{"formula": "Ti6ZnTe2", "sg": "P-62m", "xc": "DFT-r2SCAN", "G-modulus [GPa]": 54.7, "Young modulus [GPa]": 142, "Poisson's ratio": 0.30, "D_calc [g/cm^3]": 6.26, "bulk modulus of elasticity [GPa]": 119, "universal anisotropy factor AU": 0.07}
{"formula": "GaAlN2", "sg": "P3m1", "xc": "DFT-PBEsol", "volume per atom [Å^3/atom]": 10.9}
{"formula": "Cs2CaH2F2", "sg": "I4/mmm", "xc": "DFT-r2SCAN", "E_above_hull [meV per atom]": 0.0, "cohesive energy per atom [eV/atom]": 3.40, "D_calc [g/cm^3]": 3.63}
{"formula": "TaPt2S3Se3", "sg": "Cm", "case": "sheet, 1 layer", "xc": "rVV10", "cleavage energy Ecl [J/m2]": 0.47}
{"formula": "(001)-oriented Ni3Ge4 surface", "sg": "C2/m", "case": "NiGe termination above Ge", "xc": "DFT-r2SCAN", "γ_surf [J/m2]": 1.27}
{"formula": "LuRu2", "sg": "Fd-3m", "xc": "DFT-PBEsol", "frequency of the lowest Γ-point optical mode (negative values denote imaginary frequencies) [cm^-1]": 46.07}
{"formula": "MgAg (110) [Pm-3m] deposited on BaPd (010) [Cmcm]", "xc": "r²SCAN+rVV10", "work of separation [J/m2]": 1.09, "shortest interatomic distance across the interface [Å]": 2.69, "Φ(film) − Φ(substrate) [eV]": 2.06}
{"formula": "AgAuF4", "sg": "I4/mcm", "case": "interstitial F", "xc": "r²SCAN with HSE06 band edges", "no. of unpaired electrons for defect charge 0": 1, "no. of unpaired electrons for defect charge -1": 0.00}